Crystal & Symmetry & Case & Theory & Remark & Result \\
\hline
monoclinic CdNpCl6 & No. 12 & - & r2SCAN+rVV10 & - & energy above the convex hull 27 meV atom⁻¹; E_coh 3.64 eV atom⁻¹; crystallographic density Dx 4.25 g/cm^3; heat of formation with spin-orbit effects included -1.871 eV atom⁻¹ \\
Y2NiAg & Amm2 & - & r²SCAN & - & Vzz(Ni) -2.72 ×10²¹ V/m²; EFG asymmetry parameter η at the Ni site 0.31; magnitude of the Ni quadrupole coupling constant 10.7 MHz; highest nuclear quadrupole resonance frequency of nickel 5.42 MHz; Vzz(Ag) -10.2 ×10²¹ V/m²; EFG asymmetry parameter η at the Ag site 0.29 \\
baddeleyite (zirconium(IV) oxide) & - & hafnium-scandium pair (HfZr–ScZr) & HSE06 & shallow levels aren't counted & q_max (most positive stable charge) 2 e; lowest stable charge state -1 e \\
monoclinic Y(IO3)3 & No. 14 & - & r²SCAN & - & calculated minimum direct band gap 4.04 eV; calculated band gap with SOC 3.93 eV \\
Zr8N7 & Fm-3m & spin-orbit: if heavy & r²SCAN & - & Allen-Dynes logarithmic average frequency ωln (r2SCAN, any SOC correction included) 28.9 meV; defect-free London length λL calculated with r2SCAN, including the spin-orbit correction if any 69 nm; ξ_clean (r²SCAN, incl. spin-orbit coupling correction, if any) 38 nm; spread of the SC gap Δ(k) over the FS (r2SCAN, incl. any SOC correction) 53 %; r2SCAN λ⟨ω²⟩ with spin-orbit correction where applied 990 meV² \\
TiW3B4 & Pmm2 & - & r²SCAN & - & optical dielectric constant (real part, 633 nm) 0.12; imaginary permittivity ε″ at 633 nm 18 \\
monoclinic Cd2Sn2AsP3 & No. 5 & antisite arsenic on the phosphorus sublattice (AsP), Wyckoff position 4c at (0.25, 0.26, 0.74), growth conditions giving the defect its lowest formation energy & r2SCAN+rVV10 with HSE06 band edges & - & E_form (EF at midgap) 0.00 eV \\
orthorhombic permanganate of potash (KMnO4) & No. 62 & - & r²SCAN & - & n-type DOS effective mass 11 m_e; 300 K effective density of conduction-band states NC 9.5e+20 per cm³; splitting between the lowest and second-lowest conduction bands 0.00 eV; hole effective mass 5.7 m_e; density-of-states mass md* for holes 10 m_e; effective density of states for holes at T = 300 K 8.4e+20 per cm³ \\